DFT results

Calculations on tetragonal GaPt$_2$Zr$_2$Sb (No. 122) with HSE06 yield a high-frequency dielectric constant of 15.2, an index of refraction (n) of 3.90, a birefringence Δn of 0.003, a R (below E$_g$) of 0.350 and an optical polarizability of 24.5 Å³ per formula unit.
With HSE06, we obtain for hexagonal CuLuO$_2$ (No. 194) a high-frequency dielectric constant of 4.19, an index of refraction (n) of 2.05, a birefringence Δn of 0.150, a R (below E$_g$) of 0.118 and an optical polarizability of 7.12 Å³ per formula unit.